compound; space group; theory; result; experimental value
millerite (NiS); R3m; r²SCAN; "density 5.43 g/cm³; energy above competing phases 32 meV/atom; cohesive energy 4.26 eV/atom; states at Fermi level 0.38 per eV per atom"; density = 5.5 g/cm³ (millerite, given as specific gravity), cohesive energy = 4.12 eV per atom (millerite)
BClO3Si; P-1; vdW-DF-cx; "density 1.95 g/cm³; energy above competing phases 33 meV/atom"; -
Ga4Hf4SbSc; Pmmn; r²SCAN; "density 9.73 g/cm³; energy above competing phases 59 meV/atom; cohesive energy 4.99 eV/atom; states at Fermi level 0.37 per eV per atom"; -
FeNiP; Pnma; PBE; "density 7.31 g/cm³; energy above competing phases 6 meV/atom; cohesive energy 4.88 eV/atom; states at Fermi level 0.39 per eV per atom"; -
NaMnO4 (sodium permanganate); Cmcm; PBE; "density 2.37 g/cm³; energy above competing phases -76 meV/atom; cohesive energy 4.40 eV/atom"; -
TlOF; Pnma; r²SCAN; "density 9.86 g/cm³; cohesive energy 3.33 eV/atom"; TlOF (cubic, I213): density = 9.9 g/cm³
Mo3Te3Tl; P6_3/m; r²SCAN+rVV10; "density 8.04 g/cm³; energy above competing phases -87 meV/atom; cohesive energy 4.32 eV/atom"; -
Mg2RuZn; Fm-3m; r²SCAN; "density 5.76 g/cm³; cohesive energy 2.81 eV/atom; states at Fermi level 0.40 per eV per atom"; -
Cs2PdF6; Fm-3m; r²SCAN; "density 4.42 g/cm³; cohesive energy 3.55 eV/atom"; -
CsLa2CuSe6; C2/c; r²SCAN+rVV10; "density 5.33 g/cm³; energy above competing phases 18 meV/atom; cohesive energy 4.46 eV/atom"; -
Rh; Fm-3m; PBE; "density 12.17 g/cm³; energy above competing phases -1 meV/atom; cohesive energy 5.73 eV/atom; states at Fermi level 1.35 per eV per atom"; density = 12.41 g/cm³ (ccp, 293 K), cohesive energy = 133 kcal/mol (298 K)
hexagonal diamond Si; P63/mmc; PBEsol; "density 2.326 g/cm³; mean distance to the nearest neighbour 2.348 Å; lattice constant a 3.826 Å; lattice constant c 6.326 Å; shortest distance from Si to another atom 2.348 Å"; "a = 3.8, c = 6.28 Å (δ, hP4, metastable, decompressed from β-Si); Si (diamond type, Fd-3m): density = 2.33 g/cm³"
CoMoO6Ru; P4_2nm; r²SCAN+rVV10; "density 6.56 g/cm³; cohesive energy 5.51 eV/atom; states at Fermi level 0.041 per eV per atom"; -
Mg3Mn2VO6; C2/m; PBE+U; density 4.41 g/cm³; -
Cu5In6; P4/mmm; PBE; "density 8.02 g/cm³; energy above competing phases 114 meV/atom; cohesive energy 2.76 eV/atom; states at Fermi level 0.35 per eV per atom"; -
SrCaNCl; R-3m; r²SCAN+rVV10; "density 3.57 g/cm³; energy above competing phases 17 meV/atom; cohesive energy 4.37 eV/atom"; -
BeLiN; Pbcm; rev-vdW-DF2; density 2.29 g/cm³; -
K3Fe8F24; Pm-3m; r²SCAN+U+rVV10; "density 3.41 g/cm³; energy above competing phases 24 meV/atom; states at Fermi level 0.49 per eV per atom"; -
Al3Na4O14Si3; P1; r²SCAN; "density 2.75 g/cm³; energy above competing phases 64 meV/atom; cohesive energy 5.53 eV/atom"; -
Lu2NiSn6; Cmmm; r²SCAN; "density 8.86 g/cm³; cohesive energy 4.05 eV/atom; states at Fermi level 0.31 per eV per atom"; -
Fe2KO5Sb; C2/c; r²SCAN+U; "density 4.27 g/cm³; energy above competing phases 78 meV/atom"; -
RuSb2Te; P21/c; r²SCAN+rVV10; "density 7.80 g/cm³; energy above competing phases -31 meV/atom; cohesive energy 4.01 eV/atom"; -
Au2O2Pb; C2/c; r²SCAN; "density 11.70 g/cm³; cohesive energy 3.62 eV/atom"; -
Cu9O10; P2/m; r²SCAN; "density 5.54 g/cm³; cohesive energy 4.05 eV/atom; states at Fermi level 0.16 per eV per atom"; -
Ca2F5OY; Imm2; PBEsol; density 3.93 g/cm³; -
Ru3Be; P4/mmm; r²SCAN; "density 10.76 g/cm³; energy above competing phases 109 meV/atom; cohesive energy 5.74 eV/atom; states at Fermi level 0.78 per eV per atom"; -
NbSiTi; P-62m; PBE; "density 5.85 g/cm³; energy above competing phases -21 meV/atom; cohesive energy 6.29 eV/atom; states at Fermi level 0.69 per eV per atom"; -
MnCuBe4; F-43m; PBE; "density 4.62 g/cm³; energy above competing phases 121 meV/atom; cohesive energy 3.80 eV/atom; states at Fermi level 0.47 per eV per atom"; -
Li3Hg4; I-43d; r²SCAN+rVV10; "density 10.00 g/cm³; energy above competing phases 78 meV/atom; cohesive energy 1.38 eV/atom; states at Fermi level 0.29 per eV per atom"; -
ITeTi; P2_1/m; r²SCAN+rVV10; "density 5.57 g/cm³; states at Fermi level 0.214 per eV per atom"; -
orthorhombic cesium strontium chloride; Pnma; PBE; "density 3.00 g/cm³; energy above competing phases 18 meV/atom; cohesive energy 3.66 eV/atom"; -
O5PSb; C2/c; r²SCAN; "density 4.43 g/cm³; cohesive energy 4.78 eV/atom"; -